When geversite (PtSb₂) is calculated with GGA-PBEsol, the unit cell volume (Z = 4) is 268.6 Å³ and the volume per atom is 22.38 Å³.